DFT results

## Mo3W in Fm-3m
DFT (PBEsol) results
aggregate compressional wave velocity V_P: 6.102 km/s
polycrystalline transverse sound velocity: 3.260 km/s
Debye temperature Θ_D from the average sound velocity: 435.4 K

## antifluorite sodium sulfide, under biaxial strain of -3% in the (110) plane
DFT (PBEsol) results
aggregate compressional wave velocity V_P: 5.539 km/s
polycrystalline transverse sound velocity: 3.108 km/s
Debye temperature Θ_D from the average sound velocity: 367.8 K

## GaN₂Y in P4̄m2, No. 115, under biaxial strain of -1% in the (001) plane
DFT (PBEsol) results
aggregate compressional wave velocity V_P: 5.807 km/s
polycrystalline transverse sound velocity: 2.359 km/s
Debye temperature Θ_D from the average sound velocity: 327.2 K

## B20 CoSi in P213, at 3 GPa
DFT (PBEsol) results
aggregate compressional wave velocity V_P: 7.913 km/s
polycrystalline transverse sound velocity: 4.389 km/s
Debye temperature Θ_D from the average sound velocity: 666.3 K
experiment: CoSi (B20, P213) at ambient pressure: Debye temperature = 625 K (from elastic constants)

## SrSb in P-62m
DFT (PBEsol) results
aggregate compressional wave velocity V_P: 3.592 km/s
polycrystalline transverse sound velocity: 2.050 km/s
Debye temperature Θ_D from the average sound velocity: 205.5 K

## AlN₂Sc in R3m, No. 160, uniaxial [11̄00] strain of -0.8%
DFT (PBEsol) results
aggregate compressional wave velocity V_P: 8.467 km/s
polycrystalline transverse sound velocity: 4.047 km/s
Debye temperature Θ_D from the average sound velocity: 587.2 K

## Al₃InN₄ in Cm, No. 8
DFT (PBEsol) results
aggregate compressional wave velocity V_P: 8.271 km/s
polycrystalline transverse sound velocity: 4.587 km/s
Debye temperature Θ_D from the average sound velocity: 671.3 K

## B3 beryllium sulfide, uniaxial [111] strain of +1.5%
DFT (PBEsol) results
aggregate compressional wave velocity V_P: 8.711 km/s
polycrystalline transverse sound velocity: 5.236 km/s
Debye temperature Θ_D from the average sound velocity: 710.6 K

## Al₃NiRu₂ in P3̄m1, No. 164
DFT (PBEsol) results
aggregate compressional wave velocity V_P: 6.987 km/s
polycrystalline transverse sound velocity: 3.997 km/s
Debye temperature Θ_D from the average sound velocity: 567.2 K

## As₃Fe₄Nb₄Sb in P4̄3m, No. 215
DFT (PBEsol) results
aggregate compressional wave velocity V_P: 6.270 km/s
polycrystalline transverse sound velocity: 3.411 km/s
Debye temperature Θ_D from the average sound velocity: 454.9 K

## TiRh3 in Pm-3m
PET-OMAD-S (machine-learned potential) results
aggregate compressional wave velocity V_P: 6.141 km/s
polycrystalline transverse sound velocity: 3.479 km/s
Debye temperature Θ_D from the average sound velocity: 481.5 K
experiment: Debye temperature = 526 K (calorimetric)